Computed values

rock-salt NaI | DFT (PBEsol) | unit cell volume 262.9 Å³ | number of formula units Z 4
Co3H2 (I4/mmm) | DFT (PBE) | cell volume (Z = 2) 76.00 Å³ | volume per atom 7.600 Å³
C40 TaGe$_{2}$ | r2SCAN meta-GGA | unit-cell volume 144.4 Å³ | number of atoms in the cell 9
B2 SrCd | r2SCAN meta-GGA | unit cell volume 65.94 Å³ | number of formula units Z 1
Rb2S (I41/amd) | r²SCAN+rVV10 | unit cell volume (Z = 4) 644.6 Å³
Rb2LiSc(BO3)2 (P-3m1) | HSE06 hybrid DFT | unit-cell volume 148.9 Å³ | number of formula units Z 1
orthorhombic Ge$_{4}$S$_{3}$Te (Amm2) | DFT (PBEsol) | unit cell volume 338.4 Å³ | number of formula units Z 2
trigonal ZrS$_{2}$ (P$\bar{3}$m1) | PBE+D3(BJ) | cell volume V (3 atoms) 65.00 Å³
tetragonal LuPO$_{4}$ (P4/nbm) | DFT (PBEsol) | volume of the conventional unit cell 124.3 Å³ | number of atoms in the cell 12
SrAgTeF (P4/nmm) | DFT (PBEsol) | unit-cell volume 174.4 Å³ | number of atoms in the cell 8
tetragonal RuIn$_{3}$ (P4$_{2}$/mnm) | DFT (PBEsol) | cell volume 352.8 Å³ | number of formula units Z 4 | volume per atom 22.05 Å³
CuPt-ordered In$_{2}$SbAs (R3m) | DFT (PBE) | cell volume (hexagonal axes) 396.2 Å³ | number of formula units Z 3 | volume per atom 33.02 Å³
tetragonal ZrPdPtSi$_{2}$ (I$\bar{4}$m2) | DFT (PBEsol) | volume of the conventional unit cell 156.9 Å³ | number of atoms in the cell 10
orthorhombic Sr$_{2}$Ru$_{2}$N$_{3}$F$_{3}$ (Fmm2) | DFT (PBE) (remark: doubtful) | cell volume 739.9 Å³ | number of formula units Z 4
tetragonal RbNaBr$_{2}$ (P4/mmm) | DFT (PBEsol) | conventional cell volume (4 atoms) 137.4 Å³
monoclinic Sr$_{3}$Pb$_{3}$Cu$_{3}$O$_{8}$Cl (Pm) | r²SCAN+rVV10 | unit cell volume 286.9 Å³ | number of formula units Z 1
C2H9BKN (P21/c) | r²SCAN+rVV10 | conventional cell volume (Z = 4) 530.9 Å³ | volume per atom 9.480 Å³
orthorhombic PbLuCuSe$_{3}$ (Pnma) | HSE06 hybrid DFT | volume of the conventional unit cell 571.0 Å³ | number of formula units Z 4
hexagonal CsSnSb (P6$_{3}$mc) | MACE-MPA-0 (machine-learned potential) | volume of the unit cell 250.1 Å³ | number of atoms in the cell 6
LaYAl4 (F-43m) | DFT (PBE) | unit cell volume 515.8 Å³ | number of formula units Z 4 | volume per atom 21.49 Å³
hexagonal ZrS (P6$_{3}$/mmc) | MS0 | unit-cell volume 70.73 Å³ | number of atoms in the cell 4
YSeF (P-6m2) | DFT (PBEsol) | unit cell volume (3 atoms) 53.22 Å³
Ta2Pd (I4/mmm) | optB86b-vdW | conventional cell volume (Z = 2) 100.5 Å³
SrLaAlGeO6 (I-4) | r2SCAN meta-GGA | unit cell volume 219.2 Å³ | number of atoms in the cell 20
trigonal Ga$_{3}$Al$_{5}$N$_{7}$P (P3m1) | DFT (PBEsol) | cell volume 187.2 Å³ | number of atoms in the cell 16
orthorhombic CaNb$_{2}$O$_{4}$ (Pbcm) | r2SCAN meta-GGA | cell volume V 351.7 Å³ | number of formula units Z 4
hexagonal CdZrAg (P6$_{3}$/mmc) | LAK | volume of the conventional unit cell 127.9 Å³ | number of formula units Z 2
rhombohedral RbLaO$_{2}$ (R$\bar{3}$m) | optB88-vdW | unit cell volume (hexagonal axes) 239.3 Å³ | number of formula units Z 3
cubic Ca$_{3}$VO$_{4}$ (Pm$\bar{3}$m) | r2SCAN meta-GGA | cell volume (8 atoms) 101.9 Å³ | volume per atom 12.74 Å³
monoclinic MgMnScO$_{4}$ (C2/c) | r²SCAN+U | volume of the conventional unit cell (Z = 12) 957.6 Å³
cubic Ba$_{4}$Ga$_{3}$TcO$_{12}$ (Im$\bar{3}$m) | r2SCAN meta-GGA | unit cell volume (Z = 2) 512.4 Å³ | volume per atom 12.81 Å³
trigonal PbBi$_{2}$O$_{6}$ (P312) | r²SCAN+rVV10 | unit-cell volume 132.8 Å³ | number of formula units Z 1 | volume per atom 14.76 Å³